First-principles data

Within PBEsol+DMFT, IrPd2NiSi4 (Pm) is found to have a largest long-lived d-shell local moment in the paramagnetic state of 0.025 Bohr magnetons, a max. instantaneous d moment of 0.974 Bohr magnetons and a quasi-particle mass in units of the bare band mass of 1.050.
BaIrRh2In4 (R-3m) was studied in PBEsol+DMFT, where its largest long-lived d-shell local moment in the paramagnetic state equals 0.061 Bohr magnetons, its max. instantaneous d moment equals 1.139 Bohr magnetons and its quasi-particle mass in units of the bare band mass equals 1.059.
YCoNi3Sn6 (Cm) (-1% biaxial strain in the (001) plane) was studied in PBEsol+DMFT, where its largest long-lived d-shell local moment in the paramagnetic state equals 0.134 Bohr magnetons, its max. instantaneous d moment equals 1.338 Bohr magnetons and its quasi-particle mass in units of the bare band mass equals 1.171.
Within PBEsol+DMFT, CrCo6Sn (P4/mmm) is found to have a largest long-lived d-shell local moment in the paramagnetic state of 0.374 Bohr magnetons, a max. instantaneous d moment of 2.043 Bohr magnetons and a quasi-particle mass in units of the bare band mass of 1.677.
Within PBEsol+DMFT, ScHfRhCo (F-43m) is found to have a largest long-lived d-shell local moment in the paramagnetic state of 0.478 Bohr magnetons, a max. instantaneous d moment of 1.486 Bohr magnetons and a quasi-particle mass in units of the bare band mass of 1.501.
Within PBEsol+DMFT, LuMoO4 (I41/amd) is found to have a largest long-lived d-shell local moment in the paramagnetic state of 0.831 Bohr magnetons and a max. instantaneous d moment of 1.641 Bohr magnetons.
LaNi3Cu2 (P6/mmm) was studied in PBEsol+DMFT, where its largest long-lived d-shell local moment in the paramagnetic state equals 0.123 Bohr magnetons, its max. instantaneous d moment equals 1.002 Bohr magnetons and its quasi-particle mass in units of the bare band mass equals 1.509.
Within PBEsol+DMFT, Fe2Pt5Ni3 (C2/m) (-1% uniaxial strain along [010]) is found to have a largest long-lived d-shell local moment in the paramagnetic state of 2.647 Bohr magnetons and a max. instantaneous d moment of 2.850 Bohr magnetons.
VRu2TiN4 (P3m1) was studied in PBEsol+DMFT, where its largest long-lived d-shell local moment in the paramagnetic state equals 0.231 Bohr magnetons, its max. instantaneous d moment equals 1.665 Bohr magnetons and its quasi-particle mass in units of the bare band mass equals 1.234.
Within PBEsol+DMFT, Nb4Mn3Fe (Pmmm) is found to have a largest long-lived d-shell local moment in the paramagnetic state of 0.789 Bohr magnetons, a max. instantaneous d moment of 1.855 Bohr magnetons and a quasi-particle mass in units of the bare band mass of 1.635.
Within PBEsol+DMFT, Ti2TaAl3 (Cmmm) is found to have a largest long-lived d-shell local moment in the paramagnetic state of 0.210 Bohr magnetons, a max. instantaneous d moment of 1.631 Bohr magnetons and a quasi-particle mass in units of the bare band mass of 1.170.
Within PBEsol+DMFT, Pd9Ni2Au (P4/mmm) (at 6 GPa) is found to have a largest long-lived d-shell local moment in the paramagnetic state of 0.811 Bohr magnetons and a max. instantaneous d moment of 1.053 Bohr magnetons.